We ran DFT (PBEsol) on trigonal LuSc₃Mo₄C₈ [P3̄m1, No. 164] and found that its electron-phonon-coupling-weighted log-average phonon energy is 26.9 meV, its intrinsic London penetration depth is 71 nm, its intrinsic coherence length ξ_0 is 6 nm, its superconducting gap anisotropy on the Fermi surface is 32 % and its λ_ep⟨(ħω)²⟩ is 2084 meV².

When orthorhombic Sc₅W₂C₇ [Cmmm, No. 65] is calculated with DFT (PBEsol), the electron-phonon-coupling-weighted log-average phonon energy is 34.3 meV and the λ_ep⟨(ħω)²⟩ is 560 meV².